Ti3ZnO [Cmcm], neutral Zn vacancy, Zn-rich by r²SCAN → formation energy of the unrelaxed defect 2.50 eV
HfSe2 [P63/mmc] by rev-vdW-DF2 → atomic volume 24.8 Å³/atom